First-principles data

amorphous Al24.9Sr10.2Ti5.7O59.1 / r²SCAN+rVV10 (remark: a learned potential made the glass; this method failed its lab check; its conductivities tend to be low) / 100 K thermal conductivity by the Allen-Feldman (AF) method: 0.432 W m-1 K-1 / 150 K thermal conductivity by the Allen-Feldman (AF) method: 0.622 W m-1 K-1 / 200 K thermal conductivity by the Allen-Feldman (AF) method: 0.761 W m-1 K-1 / 250 K thermal conductivity by the Allen-Feldman (AF) method: 0.862 W m-1 K-1 / 400 K thermal conductivity by the Allen-Feldman (AF) method: 1.03 W m-1 K-1 / 500 K thermal conductivity by the Allen-Feldman (AF) method: 1.09 W m-1 K-1
amorphous Ti16.6Si11.4Ta4.6O67.4 / r²SCAN+rVV10 (remark: a learned potential made the glass; this method failed its lab check; its conductivities tend to be low) / 100 K thermal conductivity by the Allen-Feldman (AF) method: 0.399 W m-1 K-1 / 150 K thermal conductivity by the Allen-Feldman (AF) method: 0.551 W m-1 K-1 / 200 K thermal conductivity by the Allen-Feldman (AF) method: 0.660 W m-1 K-1 / 250 K thermal conductivity by the Allen-Feldman (AF) method: 0.741 W m-1 K-1 / 400 K thermal conductivity by the Allen-Feldman (AF) method: 0.885 W m-1 K-1 / 500 K thermal conductivity by the Allen-Feldman (AF) method: 0.936 W m-1 K-1
amorphous Sb27Ge20Se53 / r²SCAN+rVV10 (remark: a learned potential made the glass; this method failed its lab check; its conductivities tend to be low) / 100 K thermal conductivity by the Allen-Feldman (AF) method: 0.141 W m-1 K-1 / 150 K thermal conductivity by the Allen-Feldman (AF) method: 0.149 W m-1 K-1 / 200 K thermal conductivity by the Allen-Feldman (AF) method: 0.153 W m-1 K-1 / 250 K thermal conductivity by the Allen-Feldman (AF) method: 0.154 W m-1 K-1 / 400 K thermal conductivity by the Allen-Feldman (AF) method: 0.156 W m-1 K-1 / 500 K thermal conductivity by the Allen-Feldman (AF) method: 0.157 W m-1 K-1
amorphous Si:H (66 at.% Si and 34 at.% H, 2.218 g/cm3) / r²SCAN+rVV10 (remark: a learned potential made the glass; this method failed its lab check; its conductivities tend to be low) / 100 K thermal conductivity by the Allen-Feldman (AF) method: 0.355 W m-1 K-1 / 150 K thermal conductivity by the Allen-Feldman (AF) method: 0.453 W m-1 K-1 / 200 K thermal conductivity by the Allen-Feldman (AF) method: 0.515 W m-1 K-1 / 250 K thermal conductivity by the Allen-Feldman (AF) method: 0.555 W m-1 K-1 / 400 K thermal conductivity by the Allen-Feldman (AF) method: 0.613 W m-1 K-1 / 500 K thermal conductivity by the Allen-Feldman (AF) method: 0.629 W m-1 K-1
amorphous germanium-silicon-selenium-sulfur (41 at.% Ge, 25 at.% Si, 29 at.% Se and 5 at.% S) / r²SCAN+rVV10 (remark: a learned potential made the glass; this method failed its lab check; its conductivities tend to be low) / 100 K thermal conductivity by the Allen-Feldman (AF) method: 0.205 W m-1 K-1 / 150 K thermal conductivity by the Allen-Feldman (AF) method: 0.226 W m-1 K-1 / 200 K thermal conductivity by the Allen-Feldman (AF) method: 0.236 W m-1 K-1 / 250 K thermal conductivity by the Allen-Feldman (AF) method: 0.241 W m-1 K-1 / 400 K thermal conductivity by the Allen-Feldman (AF) method: 0.247 W m-1 K-1 / 500 K thermal conductivity by the Allen-Feldman (AF) method: 0.249 W m-1 K-1
amorphous germanium-arsenic-antimony-selenium (12 at.% Ge, 23 at.% As, 25 at.% Sb and 40 at.% Se) / r²SCAN+rVV10 (remark: a learned potential made the glass; this method failed its lab check; its conductivities tend to be low) / 100 K thermal conductivity by the Allen-Feldman (AF) method: 0.137 W m-1 K-1 / 150 K thermal conductivity by the Allen-Feldman (AF) method: 0.145 W m-1 K-1 / 200 K thermal conductivity by the Allen-Feldman (AF) method: 0.148 W m-1 K-1 / 250 K thermal conductivity by the Allen-Feldman (AF) method: 0.149 W m-1 K-1 / 400 K thermal conductivity by the Allen-Feldman (AF) method: 0.151 W m-1 K-1 / 500 K thermal conductivity by the Allen-Feldman (AF) method: 0.152 W m-1 K-1
amorphous germanium-selenium (49 at.% Ge and 51 at.% Se) / r²SCAN+rVV10 (remark: a learned potential made the glass; this method failed its lab check; its conductivities tend to be low) / 100 K thermal conductivity by the Allen-Feldman (AF) method: 0.178 W m-1 K-1 / 150 K thermal conductivity by the Allen-Feldman (AF) method: 0.191 W m-1 K-1 / 200 K thermal conductivity by the Allen-Feldman (AF) method: 0.197 W m-1 K-1 / 250 K thermal conductivity by the Allen-Feldman (AF) method: 0.200 W m-1 K-1 / 400 K thermal conductivity by the Allen-Feldman (AF) method: 0.203 W m-1 K-1 / 500 K thermal conductivity by the Allen-Feldman (AF) method: 0.204 W m-1 K-1
amorphous Si67N33 at 2.327 g/cm³ / r²SCAN+rVV10 (remark: a learned potential made the glass; this method failed its lab check; its conductivities tend to be low) / 600 K thermal conductivity by the Allen-Feldman (AF) method: 0.930 W m-1 K-1
amorphous Hf24.4Y6.5Si3.4O65.6 / r²SCAN+rVV10 (remark: a learned potential made the glass; this method failed its lab check; its conductivities tend to be low) / 600 K thermal conductivity by the Allen-Feldman (AF) method: 0.935 W m-1 K-1
amorphous SiN1.222 (3.076 g/cm3) / r²SCAN+rVV10 (remark: a learned potential made the glass; this method failed its lab check; its conductivities tend to be low) / 100 K thermal conductivity by the Allen-Feldman (AF) method: 0.525 W m-1 K-1 / 150 K thermal conductivity by the Allen-Feldman (AF) method: 0.873 W m-1 K-1 / 200 K thermal conductivity by the Allen-Feldman (AF) method: 1.14 W m-1 K-1 / 250 K thermal conductivity by the Allen-Feldman (AF) method: 1.35 W m-1 K-1 / 400 K thermal conductivity by the Allen-Feldman (AF) method: 1.69 W m-1 K-1 / 500 K thermal conductivity by the Allen-Feldman (AF) method: 1.81 W m-1 K-1
amorphous Ti29.9Ta3O67.2 / r²SCAN+rVV10 (remark: a learned potential made the glass; this method failed its lab check; its conductivities tend to be low) / 100 K thermal conductivity by the Allen-Feldman (AF) method: 0.497 W m-1 K-1 / 150 K thermal conductivity by the Allen-Feldman (AF) method: 0.738 W m-1 K-1 / 200 K thermal conductivity by the Allen-Feldman (AF) method: 0.916 W m-1 K-1 / 250 K thermal conductivity by the Allen-Feldman (AF) method: 1.04 W m-1 K-1 / 400 K thermal conductivity by the Allen-Feldman (AF) method: 1.25 W m-1 K-1 / 500 K thermal conductivity by the Allen-Feldman (AF) method: 1.32 W m-1 K-1
amorphous Al34Ba30La28Si8 oxide / r²SCAN+rVV10 (remark: a learned potential made the glass; this method failed its lab check; its conductivities tend to be low) / 100 K thermal conductivity by the Allen-Feldman (AF) method: 0.341 W m-1 K-1 / 150 K thermal conductivity by the Allen-Feldman (AF) method: 0.443 W m-1 K-1 / 200 K thermal conductivity by the Allen-Feldman (AF) method: 0.512 W m-1 K-1 / 250 K thermal conductivity by the Allen-Feldman (AF) method: 0.557 W m-1 K-1 / 400 K thermal conductivity by the Allen-Feldman (AF) method: 0.627 W m-1 K-1 / 500 K thermal conductivity by the Allen-Feldman (AF) method: 0.648 W m-1 K-1
amorphous Hf22.9Lu6.2Ta3.1La2.1O65.8 / r²SCAN+rVV10 (remark: a learned potential made the glass; this method failed its lab check; its conductivities tend to be low) / 100 K thermal conductivity by the Allen-Feldman (AF) method: 0.411 W m-1 K-1 / 150 K thermal conductivity by the Allen-Feldman (AF) method: 0.559 W m-1 K-1 / 200 K thermal conductivity by the Allen-Feldman (AF) method: 0.671 W m-1 K-1 / 250 K thermal conductivity by the Allen-Feldman (AF) method: 0.751 W m-1 K-1 / 400 K thermal conductivity by the Allen-Feldman (AF) method: 0.880 W m-1 K-1 / 500 K thermal conductivity by the Allen-Feldman (AF) method: 0.920 W m-1 K-1
amorphous germanium-antimony-tellurium-selenium (45 at.% Ge, 17 at.% Sb, 10 at.% Te and 28 at.% Se) / r²SCAN+rVV10 (remark: a learned potential made the glass; this method failed its lab check; its conductivities tend to be low) / 600 K thermal conductivity by the Allen-Feldman (AF) method: 0.183 W m-1 K-1
amorphous germanium-antimony-tellurium (23 at.% Ge, 23 at.% Sb and 54 at.% Te) / r²SCAN+rVV10 (remark: a learned potential made the glass; this method failed its lab check; its conductivities tend to be low) / 600 K thermal conductivity by the Allen-Feldman (AF) method: 0.169 W m-1 K-1
amorphous germanium-silicon-tellurium-selenium (13 at.% Ge, 18 at.% Si, 22 at.% Te and 47 at.% Se) / r²SCAN+rVV10 (remark: a learned potential made the glass; this method failed its lab check; its conductivities tend to be low) / 600 K thermal conductivity by the Allen-Feldman (AF) method: 0.141 W m-1 K-1